Computed values

Compound  Symmetry  System  Functional  Remark  Formation energy [eV per atom]  experiment
ZnNbO3F  C2/m, no. 12  -  DFT-r2SCAN  -  -2.61  -
BaCaCuO3  C2/m, no. 12  -  r2SCAN+U  -  -2.33  -
Sc6Co5Cu  Immm  -  DFT-r2SCAN  -  -0.29  -
Ga3O4  C2/m, no. 12  -  DFT-r2SCAN  -  -1.95  -
La3Fe2O10  C2/m  -  r2SCAN+U  -  -2.41  -
rutile (TiO2)  -  -  DFT (LDA)  -  -3.38  formation enthalpy = -225.7 kcal/mol (rutile)
Ni4Cu20Be22PbSn  Amm2, no. 38  -  DFT-r2SCAN  -  -0.13  -
Ni2InGaO5  C2/m, no. 12  -  r2SCAN+U  -  -1.66  -
Mg3Hg2Se5  Cmc21  -  r2SCAN+rVV10  -  -0.95  -
ScNbMnFe  F-43m  -  DFT-PBEsol  -  -0.09  -
ordered Na0.5Li0.5NbS2  P-3m1, no. 164  -  DFT-PBEsol  -  -1.37  -
AcMg3Sb3  R-3, no. 148  -  r2SCAN+rVV10  -  -0.79  -
YNi2B2C  I4/mmm, no. 139  -  revTPSS  -  -0.54  -
La3Zn2As6  C2/m, no. 12  -  DFT-r2SCAN  -  -1.09  -
Y4Co2Zn3  P2/m, no. 10  -  DFT-r2SCAN  -  -0.24  -
LuB12  Fm-3m, no. 225  -  SevenNet-0 (machine-learned potential)  -  -0.28  -
Y5Pd2Al  I4/mcm, no. 140  -  DFT-r2SCAN  -  -0.58  -
WV2SiC4  P3m1, no. 156  -  DFT-PBEsol  -  0.18  -
Na2Fe2Cl7  P2_1, no. 4  -  r2SCAN+U+rVV10  -  -1.41  -
ordered InSeTe0.5S0.5  Cm, no. 8  SL with (m, n) = (1, 1)  RPA@r2SCAN  -  -0.45  -
ScW2Mo8  C2/m, no. 12  -  DFT-r2SCAN  -  0.01  -
La2GaSb  Cmcm, no. 63  -  r2SCAN+rVV10  -  -1.05  -
Ba4LaO5  I4, no. 79  -  DFT-r2SCAN  -  -2.83  -
MgCu2  Fd-3m, no. 227  -  DFT-r2SCAN  -  -0.13  formation enthalpy = -33.55 kJ/mol (298 K)
ordered In0.25Ga0.25Al0.5P  Cm, no. 8  -  WC  -  -0.44  -
Ruddlesden–Popper Sr3Ti2O7  -  -  rVV10  -  -3.33  -
In2Sb2S3Se3  R3m  -  r2SCAN+D3(BJ)  -  -0.50  -
Ge3Pb8C  P3m1, no. 156  -  DFT-PBEsol  -  0.56  -
TiIrGa5  P4/mmm, no. 123  -  DFT-PBEsol  -  -0.40  -
MgNb2Pt4Zn  R-3m  -  DFT-HSE06  doubtful: it includes the strain energy of another functional's geometry  -0.64  -
In3N2As  P6_3mc, no. 186  -  PET-OMAD-S (machine-learned potential)  -  0.11  -
BaAg2Nb2O7  Imm2, no. 44  -  DFT-r2SCAN  -  -2.31  -